First-principles data

| Crystal | Space group | Theory | Result |
|---|---|---|---|
| PrAuO2 | R-3m | r2SCAN+rVV10 | volume of the conventional unit cell (hexagonal axes, 12 atoms) 225.4 Å³ |
| P20S3 | Pc | r2SCAN+rVV10 | conventional cell volume (46 atoms) 964.6 Å³ |
| TlCdF2Br | P4mm | rev-vdW-DF2 | volume of the unit cell (Z = 1) 121.2 Å³ |
| Co2NiSn | F-43m | GGA-PBEsol | volume of the conventional unit cell (Z = 4) 201.2 Å³ |
| RbAuUSeS2 | Cmcm | r2SCAN+rVV10 | unit-cell volume (Z = 4) 644.6 Å³; volume per atom 26.86 Å³ |
| NaNiH3 | Pm-3m | r²SCAN | volume of the unit cell (Z = 1) 39.00 Å³; volume per atom 7.800 Å³ |
| BaMgTl3 | I-4m2 | GGA-PBEsol | volume of the unit cell 304.4 Å³; number of formula units Z 2 |
| TiPtS4 | P2/m | SevenNet-l3i5+D3(BJ) (machine-learned potential) | volume of the unit cell (6 atoms) 109.0 Å³; volume per atom 18.17 Å³ |
| Lu2InGe | Amm2 | AM05 | conventional cell volume (Z = 2) 185.0 Å³ |
| L12 ScPt3 | Pm-3m | optB88-vdW | unit cell volume 64.36 Å³; number of atoms in the cell 4 |
| SiSn | R-3m | GGA-PBE | cell volume V (hexagonal axes) 334.2 Å³; number of atoms in the cell 12 |
| Sc2Se3 | P-31m | r²SCAN | conventional cell volume (Z = 2) 243.4 Å³ |
| KRhZn4 | P4/mmm | r²SCAN | cell volume V (6 atoms) 139.0 Å³ |
| TlSrCl3 | Pnma | r2SCAN+rVV10 | volume of the unit cell (20 atoms) 623.2 Å³; volume per atom 31.16 Å³ |
| PdCrTiO6 | P42nm | r2SCAN+U | cell volume 183.2 Å³; number of formula units Z 2 |
| HfZr2Fe | Cmc21 | GGA-PBEsol | cell volume V 303.8 Å³; number of atoms in the cell 16; volume per atom 18.99 Å³ |